{"compound": "monoclinic C8H18Cl3FeN2O6", "space_group": "C2", "method": "r2SCAN+U+rVV10", "electron density of states mass [m_e]": 21, "effective density of conduction states at 300 K [per cm³]": 2.5e+21, "distance to the next conduction band of its spin [eV]": 0.02, "distance to the conduction bottom of the other spin [eV]": 1.38, "hole mass [m_e]": 14, "hole density of states mass [m_e]": 8.6}
{"compound": "monoclinic CsCoPO4", "space_group": "P2_1/c", "method": "r2SCAN+U", "electron density of states mass [m_e]": 7.4, "effective density of conduction states at 300 K [per cm³]": 5.1e+20, "distance to the next conduction band of its spin [eV]": 0.00, "distance to the conduction bottom of the other spin [eV]": 0.06, "hole mass [m_e]": 25, "hole density of states mass [m_e]": 8.3}
{"compound": "orthorhombic InCm2SbO7", "space_group": "Imma", "method": "r2SCAN", "electron density of states mass [m_e]": 0.31, "effective density of conduction states at 300 K [per cm³]": 4.4e+18, "distance to the next conduction band of its spin [eV]": 1.47, "distance to the conduction bottom of the other spin [eV]": 0.00, "hole mass [m_e]": 2.8, "hole density of states mass [m_e]": 5.0}
{"compound": "rhombohedral Rb4Pr3BiS8", "space_group": "R-3m", "method": "r2SCAN+rVV10", "electron density of states mass [m_e]": 1.1, "effective density of conduction states at 300 K [per cm³]": 2.9e+19, "distance to the next conduction band [eV]": 0.00, "hole mass [m_e]": 1.7, "hole density of states mass [m_e]": 6.9, "effective density of valence states at 300 K [per cm³]": 4.5e+20}
{"compound": "tetragonal CsCrF3", "space_group": "I4/mcm", "method": "r2SCAN+U", "electron density of states mass [m_e]": 3.8, "effective density of conduction states at 300 K [per cm³]": 1.8e+20, "distance to the next conduction band of its spin [eV]": 0.08, "hole mass [m_e]": 8.5, "hole density of states mass [m_e]": 14, "effective density of valence states at 300 K [per cm³]": 1.3e+21}
{"compound": "tetragonal Sr2IBrF2", "space_group": "P4mm", "method": "r2SCAN+rVV10", "electron density of states mass [m_e]": 0.56, "effective density of conduction states at 300 K [per cm³]": 1e+19, "distance to the next conduction band [eV]": 0.06, "hole mass [m_e]": 1.7, "hole density of states mass [m_e]": 7.9, "effective density of valence states at 300 K [per cm³]": 5.6e+20}
{"compound": "tetragonal Sr2CoN2", "space_group": "I4/mmm", "method": "r2SCAN", "electron density of states mass [m_e]": 7.8, "effective density of conduction states at 300 K [per cm³]": 5.5e+20, "distance to the next conduction band of its spin [eV]": 0.87, "hole mass [m_e]": 1.1, "hole density of states mass [m_e]": 2.7, "effective density of valence states at 300 K [per cm³]": 1.1e+20}
{"compound": "beta-NaVO(PO4)", "method": "r2SCAN+U", "electron density of states mass [m_e]": 3.3, "effective density of conduction states at 300 K [per cm³]": 1.5e+20, "distance to the next conduction band of its spin [eV]": 0.15, "hole mass [m_e]": 18, "hole density of states mass [m_e]": 16, "effective density of valence states at 300 K [per cm³]": 1.7e+21}